First-principles data

1. Fm-3m CaF2(110)/Fd-3m Ca2Nb2O7(110): r²SCAN+rVV10 interface separation energy 0.990 J/m^2, shortest interatomic distance across the interface 2.11 Å, interface dipole potential -0.907 eV
2. interface between Os(0001) and monoclinic tungsten trioxide-structured WO3(001): r²SCAN+rVV10 (remark: this method failed a lab check: a work of adhesion's change between two substrates) work of interfacial separation per unit area 0.89 J/m^2, work of adhesion (limited to the metal's work of cohesion) 0.89 J/m^2, equilibrium wetting angle θ_eq 139 °
3. Fd-3m Si(110)/Pa-3 RuTe2(110): r²SCAN+rVV10 interface separation energy 1.91 J/m^2, shortest interatomic distance across the interface 2.42 Å, interface dipole potential 0.594 eV
4. I4/mmm PbF4(001) on Pbam PbZrO3(001): r²SCAN+rVV10 interface separation energy 1.19 J/m^2, shortest interatomic distance across the interface 2.08 Å
5. interface between Cd(0001) and pseudobrookite-structured Ta3N5(110): r²SCAN+rVV10 (remark: this method failed its lab check) work of interfacial separation per unit area 0.74 J/m^2, work of adhesion (limited to the metal's work of cohesion) 0.74 J/m^2, equilibrium wetting angle θ_eq 52 °
6. Pa-3 PdAs2(111) on P63/mmc Hf(0001): r²SCAN+rVV10 interface separation energy 3.77 J/m^2, shortest interatomic distance across the interface 2.54 Å, Φ(PdAs2) − Φ(Hf) 0.25 eV
7. F-43m ScPdSb(110)/P4_2/mnm TiO2(110): r²SCAN+rVV10 interface separation energy 1.73 J/m^2, shortest interatomic distance across the interface 1.95 Å, interface dipole potential -0.785 eV
8. I4_1/a CaWO4(001)/P2_1/m HfS3(001): r²SCAN+rVV10 interface separation energy 0.253 J/m^2, shortest interatomic distance across the interface 2.98 Å, interface dipole potential 0.180 eV
9. P6_3/mmc WS2(0001)/I4_1/amd ScVO4(101): r²SCAN+rVV10 interface separation energy 0.39 J/m^2, shortest interatomic distance across the interface 2.96 Å, interface dipole potential -0.16 eV
10. Fm-3m Ca(111) on P63/mmc Ru(0001), fit 3: r²SCAN+rVV10 interface separation energy 2.54 J/m^2, shortest interatomic distance across the interface 2.70 Å, Φ(Ca) − Φ(Ru) -2.25 eV
11. P4_2/mnm MoO2(001)/Fm-3m HfN(100): r²SCAN+rVV10 interface separation energy 2.92 J/m^2, shortest interatomic distance across the interface 2.08 Å, Φ(MoO2) − Φ(HfN) 2.39 eV
12. Fm-3m DyH2(111) on P63mc GaN(0001)A: r²SCAN+rVV10 (remark: this method failed a lab check: work of separation) interface separation energy 2.76 J/m^2
13. interface between TiN(001) and W5Si3-structured Mo5Si3(101): r²SCAN+rVV10 work of interfacial separation per unit area 2.88 J/m^2, work of adhesion (limited to the metal's work of cohesion) 2.88 J/m^2, equilibrium wetting angle θ_eq 52 °, interfacial spacing d 1.74 Å
14. R-3c Al2O3(01-12)/P4_12_12 TeO2(100): r²SCAN+rVV10 interface separation energy 0.759 J/m^2, shortest interatomic distance across the interface 1.87 Å, interface dipole potential 0.624 eV
15. interface between V(110) and S-terminated 211 MAX-structured Ti2SC(0001): r²SCAN+rVV10 work of interfacial separation per unit area 3.77 J/m^2, work of adhesion (limited to the metal's work of cohesion) 3.77 J/m^2, equilibrium wetting angle θ_eq 73 °, interfacial spacing d 1.75 Å
16. Pm-3m Cu3Au(110)/P-4m2 HgCdTe2(112) [zincblende (110)]: r²SCAN+rVV10 (remark: this method failed a lab check: work of separation) interface separation energy 1.42 J/m^2
17. interface between Zr(0001) and antifluorite-structured Li2O(110): r²SCAN+rVV10 (remark: this method failed a lab check: a work of adhesion's change between two substrates) work of interfacial separation per unit area 1.78 J/m^2, work of adhesion (limited to the metal's work of cohesion) 1.78 J/m^2, equilibrium wetting angle θ_eq 95 °
18. Amm2 La4O4Se3(010) on P4/nbm BaAl2Te4(100): r²SCAN+rVV10 interface separation energy 0.47 J/m^2, shortest interatomic distance across the interface 3.14 Å, interface dipole potential -1.28 eV
19. P4/mmm FeNi(100)/I4/mcm Mo5Si3(110): r²SCAN+rVV10 interface separation energy 5.03 J/m^2, shortest interatomic distance across the interface 2.23 Å, Φ(FeNi) − Φ(Mo5Si3) -0.07 eV
20. P2_1/c La2SiO5(100)/Ia-3 Lu2O3(100): r²SCAN+rVV10 interface separation energy 2.22 J/m^2, shortest interatomic distance across the interface 2.23 Å, interface dipole potential -2.00 eV
21. F-43m ScAuSn(110)/P4_2/nmc HfO2(100): r²SCAN+rVV10 interface separation energy 1.61 J/m^2, shortest interatomic distance across the interface 1.94 Å, interface dipole potential 1.20 eV
22. P4_2/mnm TaO2(100)/P6_3/m Si3N4(10-10): r²SCAN+rVV10 (remark: this method failed a lab check: work of separation) interface separation energy 2.47 J/m^2
23. interface between Ta(110) and K-terminated cubic perovskite-structured KMgF3(001): r²SCAN+rVV10 (remark: this method failed a lab check: a work of adhesion's change between two substrates) work of interfacial separation per unit area 0.290 J/m^2, work of adhesion (limited to the metal's work of cohesion) 0.288 J/m^2, equilibrium wetting angle θ_eq 154 °
24. P2_1/c MoO2(10-1)/P-4m2 AlGaAs2(100) [zincblende (110)]: r²SCAN+rVV10 (remark: this method failed a lab check: work of separation) interface separation energy 1.03 J/m^2
25. Fm-3m TiN(100)/Fm-3m Co(111): r²SCAN+rVV10 interface separation energy 2.45 J/m^2, shortest interatomic distance across the interface 2.04 Å, Φ(TiN) − Φ(Co) -2.34 eV
26. P4_2/nmc ZrO2(100)/Fm-3m BaO(100), lattice match 2: r²SCAN+rVV10 interface separation energy 1.25 J/m^2, shortest interatomic distance across the interface 2.06 Å, interface dipole potential 2.44 eV
27. Fm-3m TiC(100)/C2/m ZnV2O6(201): r²SCAN+rVV10 (remark: this method failed a lab check: work of separation) interface separation energy 0.58 J/m^2
28. P6_3/mmc Re(0001)/Fm-3m ZrN(100): r²SCAN+rVV10 interface separation energy 3.05 J/m^2, shortest interatomic distance across the interface 2.16 Å, Φ(Re) − Φ(ZrN) 3.04 eV
29. Pm-3m NiAl(110) on C2/m Sr2Ru3O10(100): r²SCAN+rVV10 interface separation energy 2.10 J/m^2, shortest interatomic distance across the interface 1.71 Å, Φ(NiAl) − Φ(Sr2Ru3O10) 0.70 eV
30. C2/m BiSe2(10-1) on Fm-3m LaP(100): r²SCAN+rVV10 interface separation energy 1.34 J/m^2, shortest interatomic distance across the interface 2.24 Å, interface dipole potential 0.739 eV
31. P4_2/mnm TiO2(100)/Fm-3m CrN(100): r²SCAN+rVV10 interface separation energy 1.62 J/m^2, shortest interatomic distance across the interface 1.93 Å, interface dipole potential 1.53 eV
32. Pnma Sb2Se3(100)/Fm-3m Mg2Ge(111): r²SCAN+rVV10 interface separation energy 0.43 J/m^2, shortest interatomic distance across the interface 2.59 Å, interface dipole potential 1.13 eV